Computed values

According to r2SCAN meta-GGA, trigonal MgBe2As2 [P-3m1] has an ε_elec from r2SCAN of 9.38.
At the r2SCAN meta-GGA level, hexagonal VIrSi [P-6m2] shows an elastic constant C11 of 420 GPa, an elastic constant C12 of 273 GPa, an elastic constant C13 of 51.1 GPa, an elastic constant C33 of 377 GPa and an elastic constant C44 of 67.7 GPa.